Q: What does r2SCAN give for kagome Fe3Sn2?
A: The distance to the convex hull is 70 meV per atom, the cohesive energy is 4.03 eV/atom, the D(E_F) is 0.53 per eV per atom, the γ_band is 6.30 mJ/(mol K²), the ρ is 8.21 g/cm³ and the formation enthalpy with spin-orbit coupling is 0.071 eV/atom.

Q: What does r2SCAN+rVV10 give for Sr2SnGeN (P2_1/m)?
A: The distance to the convex hull is 55 meV per atom, the cohesive energy is 3.99 eV/atom, the D(E_F) is 0.24 per eV per atom, the γ_band is 2.80 mJ/(mol K²), the ρ is 5.04 g/cm³ and the formation enthalpy with spin-orbit coupling is -0.749 eV/atom.

Task: estimate the r2SCAN result for CaAu2In5 (Immm).
Answer: distance to the convex hull 70 meV per atom, cohesive energy 2.99 eV/atom, D(E_F) 0.30 per eV per atom, γ_band 5.68 mJ/(mol K²), ρ 8.71 g/cm³ and formation enthalpy with spin-orbit coupling -0.387 eV/atom

Task: estimate the r2SCAN result for SrRhAgGe (P4/nmm).
Answer: distance to the convex hull 94 meV per atom, cohesive energy 4.04 eV/atom, D(E_F) 0.44 per eV per atom, γ_band 4.12 mJ/(mol K²) and ρ 6.74 g/cm³

Q: What does r2SCAN give for Rb2CmNb2O7 (Cmcm)?
A: The distance to the convex hull is 2 meV per atom, the cohesive energy is 6.00 eV/atom, the D(E_F) is 0.08 per eV per atom, the γ_band is 0.23 ×10⁻⁴ k_B/K per atom, the ρ is 6.61 g/cm³ and the total magnetization is 0.00 μB per formula unit.

Q: What does r2SCAN give for SrLa3Cu2O8 (Amm2)?
A: The distance to the convex hull is 9 meV per atom, the cohesive energy is 5.83 eV/atom, the D(E_F) is 0.06 per eV per atom, the γ_band is 2.0 mJ/(mol K²) and the ρ is 6.77 g/cm³.

Task: estimate the r2SCAN result for CuAu6In (P4/mmm).
Answer: distance to the convex hull 21 meV per atom, cohesive energy 3.42 eV/atom, D(E_F) 0.30 per eV per atom, γ_band 5.76 mJ/(mol K²), ρ 16.34 g/cm³ and formation enthalpy with spin-orbit coupling -0.074 eV/atom

Task: estimate the r2SCAN+rVV10 result for Cs2Po2Se3 (C2/m).
Answer: distance to the convex hull 29 meV per atom, cohesive energy 2.80 eV/atom, D(E_F) 0.09 per eV per atom, γ_band 1.40 mJ/(mol K²), ρ 5.72 g/cm³ and formation enthalpy with spin-orbit coupling -0.728 eV/atom

Q: What does r2SCAN give for La3Y (R-3m)?
A: The distance to the convex hull is 4 meV per atom, the cohesive energy is 3.97 eV/atom, the D(E_F) is 1.07 per eV per atom, the γ_band is 10.08 mJ/(mol K²) and the ρ is 5.63 g/cm³.

Q: What does r2SCAN give for Y3Ni2Al9 (Immm)?
A: The distance to the convex hull is 53 meV per atom, the cohesive energy is 4.41 eV/atom, the D(E_F) is 0.37 per eV per atom, the γ_band is 12.2 mJ/(mol K²) and the ρ is 4.14 g/cm³.

Task: estimate the r2SCAN+U result for Zn2FeIrO6 (P21/c).
Answer: distance to the convex hull 89 meV per atom, D(E_F) 0.11 per eV per atom, γ_band 2.6 mJ/(mol K²), ρ 7.79 g/cm³ and formation enthalpy with spin-orbit coupling -1.366 eV/atom

Task: estimate the r2SCAN result for Cu2Ag3 (C2/m).
Answer: distance to the convex hull 58 meV per atom, cohesive energy 3.22 eV/atom, D(E_F) 0.28 per eV per atom, γ_band 3.35 mJ/(mol K²) and ρ 10 g/cm³